First-principles data

r²SCAN+rVV10 predicts that LaZn (110) [Pm-3m] on an AgGaSe2 (101) [I-42d] substrate has a minimum distance across the interface d_min of 2.41 angstrom and an interfacial dipole energy of -1.43 eV.
r²SCAN+rVV10 gives NiSb (0001) [P63/mmc] on a Cu (111) [Fm-3m] substrate, lattice match 2 a minimum distance across the interface d_min of 2.29 angstrom.
r²SCAN+rVV10 gives Re (0001) [P63/mmc] on an AlInN2 (010) [Pmc21] [wurtzite (10-10)] substrate a minimum distance across the interface d_min of 1.95 angstrom and an interfacial dipole energy of 1.08 eV.
r²SCAN+rVV10 predicts that MgSe (100) [Fm-3m] on a Si3Ge (110) [P-4m2] [diamond structure (100)] substrate has a minimum distance across the interface d_min of 2.48 angstrom and an interfacial dipole energy of -1.27 eV.
r²SCAN+rVV10 predicts that P42/mnm MoO2(101) on R-3m Al4C3(0001) has a minimum distance across the interface d_min of 1.85 angstrom and an interfacial dipole energy of -0.149 eV.
r²SCAN+rVV10 predicts that Co2MnSn (110) [Fm-3m] on a CdSnP2 (110) [I-42d] substrate has a minimum distance across the interface d_min of 2.11 angstrom and an interfacial dipole energy of 0.11 eV.
r²SCAN+rVV10 gives P4/mmm NbIr(100) on Pnnm PtO2(100) a minimum distance across the interface d_min of 1.97 angstrom and an interfacial dipole energy of -2.98 eV.
r²SCAN+rVV10 gives I4/mcm Hf2Ge(112) on C2/c Ta2O5(100) a minimum distance across the interface d_min of 2.05 angstrom and an interfacial dipole energy of -1.41 eV.
r²SCAN+rVV10 predicts that Ti2AlN (0001) [P63/mmc] on a CuGaTe2 (103) [I-42d] substrate has a minimum distance across the interface d_min of 2.57 angstrom and an interfacial dipole energy of 0.334 eV.
r²SCAN+rVV10 predicts that Ti (0001) [P63/mmc] on a CaI2 (0001) [P-3m1] substrate, lattice match 2 has a minimum distance across the interface d_min of 2.80 angstrom and an interfacial dipole energy of 1.17 eV.
r²SCAN+rVV10 predicts that Pnma SrH2(001) on P-6c2 BaTiSi3O9(0001) has a minimum distance across the interface d_min of 1.47 angstrom and an interfacial dipole energy of -1.05 eV.
r²SCAN+rVV10 gives V (110) [Im-3m] on a GaSb (110) [F-43m] substrate a minimum distance across the interface d_min of 2.51 angstrom and an interfacial dipole energy of 0.597 eV.
r²SCAN+rVV10 gives YGe (001) [Cmcm] on a K2S (110) [Fm-3m] substrate a minimum distance across the interface d_min of 2.73 angstrom and an interfacial dipole energy of 1.59 eV.
r²SCAN+rVV10 gives TiGe2 (111) [Fddd] on a ZnS (10-10) [P63mc] [4H polytype] substrate a minimum distance across the interface d_min of 2.31 angstrom and an interfacial dipole energy of -0.88 eV.
r²SCAN+rVV10 predicts that ZrSiSe (001) [P4/nmm] on a SrCO3 (101) [Pnma] substrate has a minimum distance across the interface d_min of 3.01 angstrom and an interfacial dipole energy of 0.25 eV.
r²SCAN+rVV10 predicts that Cr (100) [Im-3m] on a CaGa4O7 (100) [C2/c] substrate has a minimum distance across the interface d_min of 1.92 angstrom and an interfacial dipole energy of -0.51 eV.
r²SCAN+rVV10 predicts that I41md NbP(001) on Fm-3m NdS(100), fit 2 has a minimum distance across the interface d_min of 2.56 angstrom.
r²SCAN+rVV10 predicts that PrCd (100) [Pm-3m] on a K2MgH4 (001) [I4/mmm] substrate, lattice match 2 has a minimum distance across the interface d_min of 2.57 angstrom and an interfacial dipole energy of 2.05 eV.
r²SCAN+rVV10 gives Ta4AlC3 (0001) [P63/mmc] on a CdP2 (100) [Pna21] substrate a minimum distance across the interface d_min of 2.51 angstrom and an interfacial dipole energy of 1.11 eV.
r²SCAN+rVV10 predicts that P-3m1 NiTe2(0001) on R3m InSe(0001) has a minimum distance across the interface d_min of 3.72 angstrom and an interfacial dipole energy of 0.0591 eV.
r²SCAN+rVV10 gives TiRu (100) [Pm-3m] on a CdS (11-20) [P63mc] substrate a minimum distance across the interface d_min of 2.39 angstrom and an interfacial dipole energy of -0.883 eV.
r²SCAN+rVV10 gives Cu3NbS4 (110) [P-43m] on a PbTi3O7 (100) [P21/m] substrate a minimum distance across the interface d_min of 1.82 angstrom.
r²SCAN+rVV10 gives I4/mmm WSi2(101) on I41/amd YPO4(100) a minimum distance across the interface d_min of 1.78 angstrom and an interfacial dipole energy of 1.30 eV.
r²SCAN+rVV10 predicts that NbN (100) [Fm-3m] on a ZnGa2Te4 (001) [I-4] substrate has a minimum distance across the interface d_min of 2.66 angstrom and an interfacial dipole energy of -1.30 eV.
r²SCAN+rVV10 predicts that Fd-3m Ge(100) on I-42d CaGeN2(001) has a minimum distance across the interface d_min of 1.83 angstrom.
r²SCAN+rVV10 predicts that Tb (0001) [P63/mmc] on an AlN (0001)A [P63mc] substrate has a minimum distance across the interface d_min of 2.27 angstrom and an interfacial dipole energy of 0.283 eV.
r²SCAN+rVV10 gives Pm-3m MgAg(110) on Pmc21 AlInN2(100) [wurtzite (11-20)] a minimum distance across the interface d_min of 2.00 angstrom and an interfacial dipole energy of -0.33 eV.
r²SCAN+rVV10 predicts that Fddd TiSi2(010) on Pmc21 AlGaN2(100) [wurtzite (11-20)] has a minimum distance across the interface d_min of 1.77 angstrom and an interfacial dipole energy of 0.0381 eV.
r²SCAN+rVV10 gives CoAl (111) [Pm-3m] on a BN (0001) [P63/mmc] substrate a minimum distance across the interface d_min of 2.13 angstrom and an interfacial dipole energy of 0.56 eV.
r²SCAN+rVV10 gives Ni2In3 (10-10) [P-3m1] on a BeSiN2 (010) [Pna21] substrate a minimum distance across the interface d_min of 1.91 angstrom and an interfacial dipole energy of -0.537 eV.
r²SCAN+rVV10 gives Sn (110) [I41/amd] on a Zn2V2O7 (111) [C2/m] substrate a minimum distance across the interface d_min of 2.09 angstrom and an interfacial dipole energy of -1.29 eV.
r²SCAN+rVV10 predicts that ZnSiAs2 (100) [I-42d] on a MgGeP2 (100) [I-42d] substrate, lattice match 2 has a closest atomic contact across the interface of 2.32 angstrom.